TlNb(PO4)2 (C2/m) / r²SCAN / energy offset between the first and second valence bands: 0.14 eV
RaSrCl4 (P4/mmm) / r²SCAN+rVV10 / energy offset between the first and second valence bands: 0.00 eV
Tl2Nb3Br9 (C2/m) / r²SCAN+rVV10 / energy offset between the first and second valence bands: 0.82 eV
C4H10N8O6Sr (P-1) / r²SCAN+rVV10 / energy offset between the first and second valence bands: 0.10 eV
RbCdF3 (rubidium trifluorocadmate) (R-3c) / r²SCAN / energy offset between the first and second valence bands: 0.00 eV
Ag2TeO3 (silver(I) tellurite) (P2_1/c) / r²SCAN / energy offset between the first and second valence bands: 0.02 eV
LiSnAsF6 (P3) / r²SCAN+rVV10 / energy offset between the first and second valence bands: 1.62 eV
SiCCl3F3 (C2/m) / r²SCAN+rVV10 / energy offset between the first and second valence bands: 0.00 eV
C10H10Cl2N6O (P-1) / r²SCAN+rVV10 / energy offset between the first and second valence bands: 0.23 eV
Cs3Rb2KH6 (C2/m) / r²SCAN+rVV10 / energy offset between the first and second valence bands: 0.04 eV
AgScSeS (R3m) / r²SCAN / energy offset between the first and second valence bands: 0.00 eV